First-principles data

SrWON2 (space group Pca21), at 300 K; r2SCAN meta-GGA; lattice thermal conductivity along the a axis 6.2 W/m-K; κ_L along b 6.1 W/m-K; κ_lat (c axis) 5.1 W/m-K
monoclinic YScO₂Te (space group P2₁/m), for T = 600 K; r2SCAN meta-GGA; κ_lat 3.2 W/m-K; monoisotopic lattice thermal conductivity 3.2 W/m-K; κ_L at 100 nm grain size 2.6 W/m-K; thermal diffusivity α (lattice only) 1.5 mm²/s; heat capacity at constant volume (C_v) 2.11 MJ/(m³ K); mode-heat-capacity-weighted average anharmonic linewidth as a percentage of frequency 3.7
cubic Ba₂NiUO₆ (space group Fm3̄m), for T = 600 K; r2SCAN+U; κ_lat 2.4 W/m-K; monoisotopic lattice thermal conductivity 2.4 W/m-K; κ_L at 100 nm grain size 2.2 W/m-K; thermal diffusivity α (lattice only) 0.89 mm²/s; heat capacity at constant volume (C_v) 2.71 MJ/(m³ K); mode-heat-capacity-weighted average anharmonic linewidth as a percentage of frequency 5.9
M-yttrium tantalate (space group C2/c), for T = 600 K; r2SCAN meta-GGA; κ_lat 3.1 W/m-K; monoisotopic lattice thermal conductivity 3.1 W/m-K; κ_L at 100 nm grain size 2.6 W/m-K; thermal diffusivity α (lattice only) 0.98 mm²/s; heat capacity at constant volume (C_v) 3.11 MJ/(m³ K); mode-heat-capacity-weighted average anharmonic linewidth as a percentage of frequency 4.7
rhombohedral MnFe₂Sb₂(PO₄)₆ (space group R3̄), for T = 300 K; r2SCAN+U; κ_lat 1.2 W/m-K; monoisotopic lattice thermal conductivity 1.2 W/m-K; κ_L at 100 nm grain size 1.2 W/m-K; thermal diffusivity α (lattice only) 0.56 mm²/s; heat capacity at constant volume (C_v) 2.14 MJ/(m³ K)
cubic In₄GeS₄ (space group Pa3̄), for T = 600 K; r2SCAN meta-GGA; κ_lat 2.0 W/m-K; monoisotopic lattice thermal conductivity 2.0 W/m-K; κ_L at 100 nm grain size 1.0 W/m-K; thermal diffusivity α (lattice only) 1.3 mm²/s; heat capacity at constant volume (C_v) 1.57 MJ/(m³ K); mode-heat-capacity-weighted average anharmonic linewidth as a percentage of frequency 2.5
orthorhombic Zn₂CrN₃ (space group Cmc2₁), for T = 600 K; r2SCAN meta-GGA; κ_lat 10 W/m-K; monoisotopic lattice thermal conductivity 11 W/m-K; κ_L at 100 nm grain size 5.5 W/m-K; thermal diffusivity α (lattice only) 3.1 mm²/s; heat capacity at constant volume (C_v) 3.38 MJ/(m³ K); mode-heat-capacity-weighted average anharmonic linewidth as a percentage of frequency 3.3
orthorhombic Sr₃Al₂P₄ (space group Pnnm), for T = 300 K; r2SCAN+rVV10; κ_lat 4.5 W/m-K; monoisotopic lattice thermal conductivity 4.5 W/m-K; κ_L at 100 nm grain size 2.8 W/m-K; thermal diffusivity α (lattice only) 3.0 mm²/s; heat capacity at constant volume (C_v) 1.50 MJ/(m³ K); mode-heat-capacity-weighted average anharmonic linewidth as a percentage of frequency 1.3
orthorhombic Ba₂VS₃F₂ (space group Pnma), for T = 300 K; r2SCAN meta-GGA; κ_lat 2.3 W/m-K; monoisotopic lattice thermal conductivity 2.4 W/m-K; κ_L at 100 nm grain size 1.6 W/m-K; thermal diffusivity α (lattice only) 1.4 mm²/s; heat capacity at constant volume (C_v) 1.64 MJ/(m³ K); mode-heat-capacity-weighted average anharmonic linewidth as a percentage of frequency 2.2
Ba2BiInS5 (space group Cmc21), at 600 K; r2SCAN+rVV10; κ_lat 0.89 W/m-K; monoisotopic lattice thermal conductivity 0.90 W/m-K; κ_L at 100 nm grain size 0.77 W/m-K; thermal diffusivity α (lattice only) 0.60 mm²/s; heat capacity at constant volume (C_v) 1.50 MJ/(m³ K); mode-heat-capacity-weighted average anharmonic linewidth as a percentage of frequency 6.2
orthorhombic ZnFeRhO₄ (space group Imma), for T = 300 K; r2SCAN+U; lattice thermal conductivity along the a axis 24 W/m-K; κ_L along b 29 W/m-K; κ_lat (c axis) 22 W/m-K
monoclinic LaY₃Sc₄O₁₂ (space group Pm), for T = 300 K; r2SCAN meta-GGA; κ_lat 3.0 W/m-K; monoisotopic lattice thermal conductivity 3.0 W/m-K; κ_L at 100 nm grain size 2.2 W/m-K; thermal diffusivity α (lattice only) 1.1 mm²/s; heat capacity at constant volume (C_v) 2.63 MJ/(m³ K); mode-heat-capacity-weighted average anharmonic linewidth as a percentage of frequency 3.5